Simulation summary

PrN2 in C2/c; r2SCAN; unit cell volume 173.5 Å³; number of formula units Z 4